Simulation summary

Compound	Symmetry	Case	Theory	Partial atomic volume of a single added Cl atom [Å3]	Total magnetic moment of the cell with one extra Cl atom relative to the pristine cell [Bohr magnetons]
GaGe2Sb	I-42d, No. 122	Cl interstitial (Cl_i)	r²SCAN+rVV10	33.6	0.00